Calculated properties

At the r2SCAN+rVV10 level, K2Fe4O7 (space group P-31m) shows a total spin moment of 0.00 μB/formula unit.
At the DFT-r2SCAN level, NiZnGe (space group I4/mmm) shows a total spin moment of 0.00 μB/formula unit.
At the DFT-r2SCAN level, TaFe2Pt9 (space group P4/mmm) shows a total spin moment of 0.00 μB/formula unit.
At the DFT-r2SCAN level, LaNb3O6 (space group Immm) shows a total spin moment of 1.0 μB/formula unit.
At the DFT-r2SCAN level, Na2Li2TcO4 (space group C2/m) shows a total spin moment of 0.00 μB/formula unit.
At the r2SCAN+rVV10 level, Ba2Ga3Ge (space group Fmmm) shows a total spin moment of 0.00 μB/formula unit.
According to DFT-r2SCAN, ZnPt3O6 (space group Cmmm) has a total spin moment of 0.00 μB/formula unit.
At the DFT-r2SCAN level, Ti2TaO6 (space group P42/mnm) (remark: the magnetic order is undecided) shows a total spin moment of 1.00 μB/formula unit.